Simulation summary

compound  symmetry  functional  result
SnSiO4  P-421m  DFT-PBEsol  conventional cell volume 118.9 Å³; number of atoms in the cell 12
hcp lead  -  WC  conventional cell volume 59.49 Å³; number of atoms in the cell 2; volume per atom 29.75 Å³
Zn3Cu2O4Cl2  I4/mmm  r2SCAN+D3(BJ)  unit cell volume 261.1 Å³; number of atoms in the cell 22; volume per atom 11.87 Å³
Ti2VCu  P4_2/mmc  optB88-vdW  unit cell volume (Z = 2) 115.6 Å³; volume per atom 14.45 Å³
HfTiMn  Amm2  DFT-r2SCAN  cell volume V 419.0 Å³; number of formula units Z 8
L12 Pd3Au  Pm-3m  DFT-r2SCAN  unit cell volume (4 atoms) 62.43 Å³
tantalum phosphide  Fm-3m  RPBE  unit-cell volume 131.7 Å³; number of atoms in the cell 8
Sc2GeSe  P4/mmm  r2SCAN+rVV10  unit cell volume 81.80 Å³; number of atoms in the cell 4
TiTaCSi  Pmm2  vdW-DF2  volume of the unit cell 119.0 Å³; number of formula units Z 2; volume per atom 14.88 Å³
HoAl3  R-3m  DFT-PBE  unit cell volume (hexagonal axes, 36 atoms) 694.4 Å³; volume per atom 19.29 Å³
ScGa15N16  I-43m  DFT-r2SCAN  cell volume V 739.2 Å³; number of atoms in the cell 64
ScTaO4  P21  DFT-r2SCAN  conventional cell volume (Z = 2) 131.4 Å³